orthorhombic CaO₃V (bands: r2scan, kelvin: 600) was studied in r²SCAN+DMFT on the frontier bands at 600 K, paramagnetic, where its E_g from paramagnetic frontier-band DMFT equals 0.0 eV.
Within PBEsol+DMFT on the frontier bands at 600 K, paramagnetic, orthorhombic Ca₂O₄V (Cmce) (kelvin: 600) is found to have an E_g from paramagnetic frontier-band DMFT of 1.2 eV, a persistent local magnetic moment along one axis in the paramagnetic state (frontier-band DMFT) of 1 μ_B and an instantaneous m_loc along one axis (DMFT, frontier bands) of 1 μ_B.